r²SCAN+rVV10 gives rhombohedral AuIrTe<sub>2</sub> (#166) an electrons per atom (filled shells, Te 5p) of 4.1 and a band centre from the valence band top (filled shells, Te 5p) of -4.00 eV.
HSE06 hybrid DFT gives Gd<sub>2</sub>O<sub>7</sub>Zr<sub>2</sub> pyrochlore a computed least direct gap of 4.71 eV and a computed band gap with spin-orbit coupling of 4.59 eV.
DFT (PBEsol) gives tetragonal Al<sub>2</sub>BeP<sub>4</sub>Si (#121) (remark: doubtful) a static dielectric constant of 10.8.
DD-r²SCANH predicts that rhombohedral ordered Mg<sub>0.5</sub>Zn<sub>0.5</sub>Te (#160) (+1.5% (0001) biaxial strain) has a computed band gap of 2.40 eV.
r²SCAN+rVV10 predicts that Mo<sub>2</sub>N(001) on top of Cr(100) has a work of separation of 4.63 J/m², a shortest distance across of 1.97 Å and a contact potential of 0.00 eV.
r2SCAN meta-GGA predicts that Os4Tc4CN (P-6m2) has a bulk modulus of 395 GPa.
r2SCAN meta-GGA predicts that La5Cu2Ag5 (C2/m) has a nearest neighbours (Cu–Ag) of 2.61 Å, a nearest neighbours (Ag–Ag) of 3.01 Å, a nearest neighbours (La–Cu) of 3.10 Å and a nearest neighbours (La–Ag) of 3.12 Å.
r²SCAN+rVV10 gives Y4Sb3As (Cmmm) a volume of 28.2 Å³/atom.